Simulation summary

| compound | symmetry | theory | interband ε2 (0.5 eV) | interband ε2 (0.75 eV) | interband ε2 (1 eV) | interband ε2 (1.25 eV) | interband ε2 (1.5 eV) | interband ε2 (2 eV) |
|---|---|---|---|---|---|---|---|---|
| Ca$_2$Ir$_2$Sb | C2/c | DFT (r2SCAN) | 35 | 24 | 19 | 16 | 18 | 14 |